Calculated properties

When ytterbium oxysulfide (Yb2O2S) (P-3m1) is calculated with r2SCAN, the rms displacement along one axis at 0 K (Yb) is 0.030 Å, the rms displacement along one axis at 0 K (O) is 0.053 Å and the rms displacement along one axis at 0 K (S) is 0.048 Å.
We ran r²SCAN with spin–orbit coupling on CaAg2Te2 (calcium silver telluride) (P-3m1) and found that its undoped conductivity over relaxation time (a, 900 K) is 0.0011 ×10¹⁸ per Ω m s and its undoped conductivity over relaxation time (c, 900 K) is 0.0017 ×10¹⁸ per Ω m s.
When δ-caesium lead triiodide is calculated with r²SCAN with spin–orbit coupling, the valence spin splitting is 0.00 meV, the valence spin splitting coefficient α is 0.00 eV Å, the conduction spin splitting is 0.00 meV and the conduction spin splitting coefficient α is 0.00 eV Å.
When the V_Nd (q = 0) defect in BaNd2Mn2O7 (barium neodymium manganese oxide) (I4/mmm) (at the Nd-rich extreme) is calculated with r²SCAN+U, the unrelaxed formation energy is 10.28 eV and the change of net moment without 4f moments is -3 μB.